| Crystal | Space group | System | Theory | Result |
|---|---|---|---|---|
| Au₆SiBi₂ | Fm-3m, cubic | - | r2SCAN meta-GGA | unscreened Drude ħω_p 6.97 eV; energy of the lowest-lying plasmon 11.53 eV; quasi-static Q_LSPR (−ε_1/ε_2) at 633 nm 0.46; solar energy absorption of an opaque layer 28 %; daylight transmission at 10 nm thickness 19 %; mean imaginary dielectric constant ε₂ due to interband transitions at wavelengths of 800 to 2500 nm 31 |
| Ga3Al4BN8 | P3m1 | - | r2SCAN meta-GGA | calculated E_g (direct) 3.264 eV |
| RaCr₂Bi₂ | I4/mmm, tetragonal | at 0.5 GPa | DFT (PBEsol) | average volume per atom 27.8 Å³ per atom |
| half-Heusler ErAuSn | - | at 300 K | r2SCAN meta-GGA | frequency at 50% cumulative lattice thermal conductivity 45 cm⁻¹; frequency at 90% cumulative lattice thermal conductivity 115 cm⁻¹ |
| TmZrN₂ | R-3m, rhombohedral | - | r2SCAN with the coupling to phonons | γ (r2SCAN, with SOC correction if any) 3.35 mJ/(mol K²) |
| Sc₄Ir₃Pt | R-3m, rhombohedral | - | r2SCAN meta-GGA | average Bader charge of Sc 1.65 e; average Bader charge of Ir -1.67 e; average Bader charge of Pt -1.58 e |
| FeCr(PO₄)₂ | R3, rhombohedral | - | r2SCAN+U | K/G 2.39; longitudinal elastic wave velocity (v_l) 8.42 km/s; S-wave velocity V_S 4.36 km/s; mean acoustic wave velocity 4.89 km/s; θ_Debye 641 K; lower limit of lattice thermal conductivity 1.9 W/(m·K) |
| BaPt₃Cu₂ | P6/mmm, hexagonal | - | HSE06 hybrid DFT | mean density of states in a window of roughly ±0.2 eV centred on E_F 0.215 states/eV per atom; isotropic shear modulus μ (Hill approximation) 61.57 GPa; polycrystalline Young's modulus (Hill) 159.4 GPa; single-crystal elastic constant C11 216.3 GPa; single-crystal elastic constant C12 91.13 GPa; single-crystal elastic constant C13 79.25 GPa |